Simulation summary

Formula & Space group & Method & Result \\
\hline
Ba$_2$BiTaO$_6$ & Pmm2 & SevenNet-0 (machine-learned potential) & cell volume V 182.5 Å³; number of formula units Z 1; volume per atom 18.25 Å³ \\
wurtzite gallium nitride & P6$_3$mc & PW91 & cell volume V (4 atoms) 47.48 Å³ \\
A15 V3Pd & Pm-3n & PET-OMAD-S (machine-learned potential) & conventional cell volume (Z = 2) 107.0 Å³; volume per atom 13.37 Å³ \\
cubic rubidium magnesium fluoride & - & PET-OMAD-S (machine-learned potential) & cell volume 66.96 Å³; number of formula units Z 1; volume per atom 13.39 Å³ \\
Si3Te2Se & P-3m1 & r²SCAN+rVV10 & unit cell volume (6 atoms) 135.3 Å³ \\
TiMo$_3$Sn$_2$ & P3m1 & DFT-r2SCAN & unit-cell volume (78 atoms) 1683 Å³ \\
NaAsS2 & C2/c & DFT-r2SCAN & unit-cell volume (Z = 4) 361.8 Å³; volume per atom 22.61 Å³ \\
CoNiGe$_2$ & Pmm2 & DFT-PBEsol & cell volume 50.40 Å³; number of formula units Z 1 \\
MgGeO$_2$ & P4/nmm & DFT (LDA) & unit-cell volume (8 atoms) 101.2 Å³ \\
In$_2$Ga$_2$Se$_3$Te & Fmm2 & DFT-PBEsol & conventional cell volume 818.4 Å³; number of formula units Z 4 \\
Ni2Cu4SnSb7 & Pm & DFT-PBEsol & volume of the conventional unit cell (14 atoms) 277.4 Å³ \\
ZrHf$_2$Se$_5$S & Cm & rev-vdW-DF2 & cell volume V 441.5 Å³; number of atoms in the cell 18; volume per atom 24.53 Å³ \\
MgPb$_4$S$_5$ & R3m & DFT-HSE06 & unit cell volume (hexagonal axes, 30 atoms) 962.2 Å³ \\
VFe$_2$Pt$_9$ & P4/mmm & PET-OMat-S (machine-learned potential) & cell volume V 179.0 Å³; number of formula units Z 1 \\
RaCaGe & P4/nmm & DFT-r2SCAN & cell volume 214.2 Å³; number of formula units Z 2 \\
LiAl$_2$Pt$_3$Pd$_6$ & C2/m & PET-OMAD-S (machine-learned potential) & cell volume 340.0 Å³; number of formula units Z 2 \\